We ran PBEsol+DMFT on Hf2Nb2B3 [C2/m] and found that its largest paramagnetic-state d-shell local moment at long times is 0.054 Bohr magnetons, its largest unscreened (instantaneous) d-shell local moment is 1.675 Bohr magnetons and its quasiparticle mass enhancement is 1.046. When Tl3MoF6 [R-3m] is calculated with r2SCAN+U, the effective density of states at the valence band edge at 300 K is 8.5e+20 cm⁻³, the splitting between the top valence band and the next same-spin band is 0.02 eV and the absolute VBM↑–VBM↓ separation is 1.35 eV. When triclinic Rb2SiP4O13 [P-1, No. 2] is calculated with HSE06, the theoretical direct band gap is 7.34 eV and the theoretical fundamental gap including spin–orbit effects is 7.32 eV. When monoclinic LuDyO4 [Cm, No. 8] is calculated with r²SCAN, the volume is 13 Å^3/atom. When monoclinic Au5SnSb2 [P21/m, No. 11] is calculated with r²SCAN, the V_zz(Sn) is -8.39 ×10²¹ V/m², the electric field gradient asymmetry η at the tin nucleus is 0.74, the V_zz(Sb) is 3.67 ×10²¹ V/m², the electric field gradient asymmetry η at the antimony nucleus is 0.99, the magnitude of the Sb quadrupole coupling constant is 48.2 MHz and the highest zero-field quadrupole resonance frequency of the Sb nuclei is 12.8 MHz. When Sc at the Hf position in monoclinic Na5Hf2F13 [C2/m, No. 12] is calculated with r2SCAN with HSE06 band edges (remark: further charges may be stable), the PL band width W(300 K) for electron capture by the 0 state is 1.05 eV. When orthorhombic CsLaCdTe3 [Cmcm, No. 63] is calculated with r2SCAN+rVV10, the heat of formation is -1.4 eV/atom. We ran GGA-PBEsol on orthorhombic Rb4NaI5 [Immm, No. 71] and found that its lowest optical phonon frequency at Γ (imaginary shown as negative) is -46.04 cm-1.